Computed values

Calculations on triclinic Pd(AsF6)Cl in No. 1 with r2SCAN+rVV10 yield a field gradient Vzz (As) of 13.3 ×10²¹ V/m², a field gradient's asymmetry (As) of 0.10, a quadrupole coupling size (As) of 100 MHz, a highest NQR line (As) of 50.2 MHz, a field gradient Vzz (Cl) of 26.6 ×10²¹ V/m² and a field gradient's asymmetry (Cl) of 0.75.